Computed values

1. TiPt2Zn (I4/mmm): r²SCAN electric field gradient (EFG) Vzz at titanium nuclei -0.56 ×10²¹ V/m², titanium electric field gradient (EFG) asymmetry parameter 0.00, Ti quadrupolar coupling magnitude 3.35 MHz, Ti NQR frequency ν_NQR (highest line) 0.717 MHz, zinc electric field gradient (EFG) asymmetry parameter 0.00
2. Co2NiRh3 (Cmmm): r²SCAN electric field gradient (EFG) Vzz at nickel nuclei -0.58 ×10²¹ V/m², nickel electric field gradient (EFG) asymmetry parameter 0.30, Ni quadrupolar coupling magnitude 2.27 MHz, Ni NQR frequency ν_NQR (highest line) 1.15 MHz
3. Li2HfI6 (R-3, rhombohedral): r2SCAN+rVV10 electric field gradient (EFG) Vzz at lithium nuclei -0.007 ×10²¹ V/m², lithium electric field gradient (EFG) asymmetry parameter 0.00, Li quadrupolar coupling magnitude 0.0068 MHz, Li NQR frequency ν_NQR (highest line) 0.0034 MHz, electric field gradient (EFG) Vzz at hafnium nuclei -1.18 ×10²¹ V/m², hafnium electric field gradient (EFG) asymmetry parameter 0.00
4. CaAg(SeO4)2 (C2/m): r²SCAN electric field gradient (EFG) Vzz at selenium nuclei 0.94 ×10²¹ V/m², selenium electric field gradient (EFG) asymmetry parameter 0.59
5. TiVF6 (Fm-3m, cubic): r2SCAN+U electric field gradient (EFG) Vzz at titanium nuclei 0.00 ×10²¹ V/m², electric field gradient (EFG) Vzz at vanadium nuclei 0.00 ×10²¹ V/m², electric field gradient (EFG) Vzz at fluorine nuclei 8.90 ×10²¹ V/m², fluorine electric field gradient (EFG) asymmetry parameter 0.00
6. Tl2Cr2TeS6 (C2/m, monoclinic): r²SCAN electric field gradient (EFG) Vzz at tellurium nuclei -1.60 ×10²¹ V/m², tellurium electric field gradient (EFG) asymmetry parameter 0.10
7. La2Sn3Bi3 (Pmmm, orthorhombic): r2SCAN+rVV10 electric field gradient (EFG) Vzz at lanthanum nuclei 2.40 ×10²¹ V/m², lanthanum electric field gradient (EFG) asymmetry parameter 0.38, La quadrupolar coupling magnitude 12.0 MHz, La NQR frequency ν_NQR (highest line) 2.53 MHz
8. VFe2Co (P4/mmm, tetragonal): r²SCAN electric field gradient (EFG) Vzz at vanadium nuclei 0.14 ×10²¹ V/m², vanadium electric field gradient (EFG) asymmetry parameter 0.00, V quadrupolar coupling magnitude 0.179 MHz, V NQR frequency ν_NQR (highest line) 0.038 MHz, electric field gradient (EFG) Vzz at iron nuclei -1.16 ×10²¹ V/m², iron electric field gradient (EFG) asymmetry parameter 0.63
9. LiCaAlSi2 (I-4m2, tetragonal): r²SCAN electric field gradient (EFG) Vzz at silicon nuclei -3.53 ×10²¹ V/m², silicon electric field gradient (EFG) asymmetry parameter 0.44
10. Y4BSeS2 (I-4m2, tetragonal): r²SCAN electric field gradient (EFG) Vzz at boron nuclei -0.50 ×10²¹ V/m², boron electric field gradient (EFG) asymmetry parameter 0.00, B quadrupolar coupling magnitude 0.490 MHz, B NQR frequency ν_NQR (highest line) 0.245 MHz, electric field gradient (EFG) Vzz at selenium nuclei -0.91 ×10²¹ V/m², selenium electric field gradient (EFG) asymmetry parameter 0.00
11. Rh9Ir2Pd (P4/mmm, tetragonal): r²SCAN electric field gradient (EFG) Vzz at palladium nuclei -0.34 ×10²¹ V/m², palladium electric field gradient (EFG) asymmetry parameter 0.00, Pd quadrupolar coupling magnitude 5.48 MHz, Pd NQR frequency ν_NQR (highest line) 1.64 MHz
12. ScTi3Co4 (P4/mmm, tetragonal): r²SCAN electric field gradient (EFG) Vzz at scandium nuclei 0.03 ×10²¹ V/m², electric field gradient (EFG) Vzz at cobalt nuclei 0.45 ×10²¹ V/m², cobalt electric field gradient (EFG) asymmetry parameter 0.71, Co quadrupolar coupling magnitude 4.57 MHz, Co NQR frequency ν_NQR (highest line) 0.927 MHz